Simulation summary

Compound & Symmetry & Case & Theory & Remark & Result & experimental value \\
\hline
IrAsSe & Pca2$_1$, orthorhombic & - & r²SCAN & - & ΔE$_{hull}$ 0.0 meV atom⁻¹; E$_{coh}$ 4.79 eV/atom; D$_{calc}$ 10.78 g/cm^3; DFT+SOC formation energy -0.607 eV/atom & IrAsSe (pyrite type, Pa-3): density = 10.97 g/cm³ (298 K, X-ray density) \\
AuAgBaGeS$_4$ & C2, monoclinic & - & HSE06 & - & calculated band-gap energy 1.50 eV & - \\
In$_2$ZnTe$_4$ & I$\bar{4}$2m, tetragonal & - & r²SCAN and r²SCAN+rVV10 & - & static relative permittivity 11.8 & - \\
IrPrP & I4$_1$md, tetragonal & (001) face, half a plane of Pr termination above P and, on the other side, half a plane of Pr termination above Ir & r²SCAN & - & mean E$_{surf}$ 1.67 J/m^2; mean tensile surface stress τ (in-plane average) -0.3 N/m & - \\
CoTl$_2$Na$_2$F$_6$ & C2/m, monoclinic & - & r²SCAN+U & - & density-of-states mass of conduction electrons 1.2 m₀; effective DOS N$_c$ (T = 300 K) 3.5e+19 per cm³; splitting between the lowest CB and the next like-spin CB 1.38 eV; energy offset to the CBM of the other spin channel 0.02 eV; hole mass 3.8 m₀; density of states effective mass of holes 1.9 m₀ & - \\
In$_2$Eu & P6$_3$/mmc, hexagonal & - & r²SCAN & - & average interband contribution to Im(ε) in the 800–2500 nm range 19 & - \\
Li$_2$RbF$_3$ & I4/mmm, tetragonal & - & GW (G0W0 from r²SCAN) & - & calculated band-gap energy 11.15 eV & - \\
rock-salt GeSe & Fm$\bar{3}$m, cubic & - & rVV10 & - & D$_{calc}$ 5.323 g/cm^3 & GeSe (orthorhombic, Pnma): density = 5.6 g/cm³ (298 K) \\
hcp Al & - & absolute temperature 300 K & r²SCAN & - & frequency at which the normalised accumulated lattice thermal conductivity reaches 50% 178 cm-1; frequency at which the normalised accumulated lattice thermal conductivity reaches 90% 254 cm-1 & - \\
tetragonal Ca$_4$Sb$_2$O(001) covered by B1 KF(100) & - & - & r²SCAN+rVV10 with HSE06 band edges & - & valence band offset (KF relative to Ca$_4$Sb$_2$O) -6.68 eV; conduction band offset (KF relative to Ca$_4$Sb$_2$O) 0.351 eV & - \\
Cu$_2$TbGdO$_4$ & P$\bar{3}$m1, trigonal & - & r²SCAN & - & conduction-band effective mass 0.92 m₀ & - \\
fcc Ar & Fm-3m & -0.8% biaxial strain in the (111) plane & LDA & - & average volume per atom 29.7 Å^3/atom & - \\
VNbO$_4$ & Pmn2$_1$, orthorhombic & - & PBEsol & without LO-TO splitting & highest phonon wavenumber at q = 0 (without LO–TO splitting) 673 cm-1 & - \\
Pa$_2$SrCs$_2$S$_7$ & I4/mmm, tetragonal & - & r²SCAN+rVV10 shifted to the HSE06 gap & - & calculated offset of the absorption onset above the band gap 0.43 eV; direct absorption edge (α = 10 μm⁻¹) 2.62 eV; α$_{direct}$ at λ = 589 nm 0.00 per μm; ideal solar cell efficiency for a 0.5 μm thick absorber with direct absorption only 10.3 % & - \\
HfO$_2$(010) (Pbca) grown on cubic BaSe(100) & - & - & r²SCAN+rVV10 & - & work of separation 0.819 J/m^2; d$_{min}$ (film–substrate) 2.54 angstrom; potential step due to the interface dipole 1.67 eV & - \\
Ag2ZnCl4 & Fd-3m & ion: Mn2+ & r²SCAN+U, scaled to measurement & - & Mn²⁺ emission energy (r2SCAN+U) 2.49 eV & - \\
In$_3$Zr$_5$Mg & P6$_3$/mcm, hexagonal & - & r²SCAN & - & V$_{zz}$ at the Mg nucleus -0.31 ×10²¹ V/m²; η of the EFG at Mg 0.00; magnitude of e²qQ/h at the Mg site 1.47 MHz; highest NQR transition frequency for Mg 0.442 MHz; V$_{zz}$ at the In nucleus -5.96 ×10²¹ V/m²; η of the EFG at In 0.75 & - \\
MnSTe & F$\bar{4}$3m, cubic & - & r²SCAN & - & average volume per atom 19.3 Å^3/atom & - \\
PbSnAu$_2$Ag$_2$O$_4$ & C2, monoclinic & - & HSE06 & - & calculated band-gap energy 1.72 eV & - \\
YCsSe$_4$ & P4/nbm, tetragonal & absolute temperature 600 K & r²SCAN+rVV10 & - & κ$_L$ along a 1.0 W/mK; κ$_L$ along b 1.0 W/mK; phonon thermal conductivity parallel to c 0.50 W/mK & - \\
C9H16CuN2O7 & P-1 & - & r²SCAN+rVV10 & - & magnetic moment 0.03 μB per atom & - \\
C24H28B2N4Ni & P-1 & - & r²SCAN+rVV10 & - & electron effective mass at 18° from [011] 2.5 m₀; effective mass of conduction electrons along a direction inclined 10° to the reciprocal lattice vector a* 4.3 m₀; m$_e$* at 15° from b 12 m₀ & - \\
Re$_3$WC$_2$ & P6$_3$/mmc, hexagonal & - & r²SCAN & - & magnetic moment 0.00 μB per atom & - \\
TiNbCAs & P-6m2 & - & PBEsol & - & lowest optical-branch frequency at the BZ center (negative for an imaginary mode) 131.5 cm-1; e-ph resistivity at room temperature (I ∥ ab) 34.77 μΩ·cm; ρ$_{ph}$(300 K) along c 36.98 μΩ·cm; electron-phonon mass enhancement parameter λ 0.177; electronic MFP λ$_e$ (T = 300 K) 11.00 nm & - \\